Simulation summary

Cs₂Pa₂Se₅ (Cmce, No. 64)
functional: r²SCAN+rVV10
formation enthalpy: -1.67 eV/atom